Calculated properties

Mg2AsP3 [C2] | DFT (r2SCAN) | cell volume V: 266.3 Å³ | number of formula units Z: 2
Na2BaSnO4 [I-42m] | MACE-MPA-0+D3(BJ) (machine-learned potential) | cell volume V: 259.4 Å³ | number of atoms in the cell: 16 | volume per atom: 16.21 Å³
ZnAu6La2 [P-3m1] | vdW-DF3-opt2 | unit-cell volume: 192.9 Å³ | number of atoms in the cell: 9 | volume per atom: 21.43 Å³
Ca4NAsTe [Cmcm] | r2SCAN+rVV10 | volume of the unit cell (28 atoms): 681.6 Å³
Ga3AsN2 [I-4m2] | DFT (r2SCAN) | volume of the conventional unit cell: 174.7 Å³ | number of atoms in the cell: 12
VMgO3 [P-1] | r2SCAN+U | conventional cell volume (10 atoms): 100.0 Å³ | volume per atom: 10.00 Å³
LaThCo4B4 [Cmmm] | DFT (r2SCAN) | unit-cell volume (20 atoms): 256.6 Å³ | volume per atom: 12.83 Å³
AuTi3O [Pm-3m] | DFT (r2SCAN) | unit cell volume: 69.70 Å³ | number of atoms in the cell: 5
Co3Mo3Nb [P-6m2] | DFT (r2SCAN) | volume of the conventional unit cell (Z = 1): 93.97 Å³
LaPd2Pt3 [P6/mmm] | revTPSS | volume of the conventional unit cell: 108.8 Å³ | number of atoms in the cell: 6
orthorhombic Ta3N5 | DFT (PBEsol) | cell volume V (Z = 4): 406.7 Å³
LiNbN2 [R-3m] | r2SCAN+rVV10 | volume of the conventional unit cell (hexagonal axes, Z = 6): 257.5 Å³